First-principles data

| Compound | Space group | System | Method | Remark | Result |
|---|---|---|---|---|---|
| In14GaBi | P4/mmm | - | r2SCAN meta-GGA | - | plasma frequency 7.32 eV; r.m.s. Fermi speed 11.0 ×10⁵ m/s; resistivity–mean free path product (ρλ) 10.8 ×10⁻¹⁶ Ω m²; lowest plasma frequency ω_p 7.16 eV; maximum Drude plasma frequency 7.40 eV; product of resistivity and electron mean free path along the most favourable axis 10.5 ×10⁻¹⁶ Ω m² |
| Ca3MnN4 | Pnma | - | r2SCAN meta-GGA | - | calculated band gap 0.00 eV |
| strontium pyroniobate | C2/m | - | r2SCAN meta-GGA | - | closest Nb–O contact distance 1.83 Å; closest Sr–O contact distance 2.45 Å |
| PdRhSrO6 | P312 | - | r2SCAN meta-GGA | - | magnetic moment 0.33 Bohr magnetons per atom |
| InAu6Ca5 | Immm | - | r2SCAN meta-GGA | - | EFG tensor eigenvalue V_zz for In 2.90 ×10²¹ V/m²; In-site field-gradient asymmetry parameter 0.29; size of the In NMR quadrupolar coupling C_Q 54.1 MHz; highest-frequency In NQR line 8.96 MHz |
| Bi6ZnO15P2 | C2 | O-site Cl (Cl_O), site 4c at 0.07 0.91 0.71 | HSE06 hybrid DFT | further charges may be stable | ε(+/0) − E_v 3.37 eV; donor ionization energy (+/0) 0.69 eV; acceptor ionization energy (0/−) 3.89 eV; E_c − ε(0/−) 0.17 eV |
| IrSnSe3 | P21/m | - | r2SCAN+rVV10 | - | ⟨V_Bader⟩(Sn) 20.8 Å3; ⟨V_Bader⟩(Ir) 17.6 Å3; ⟨V_Bader⟩(Se) 25.5 Å3 |
| Pd3La2Si | R-3m | - | r2SCAN meta-GGA | - | atomic volume 19.6 Å³/atom |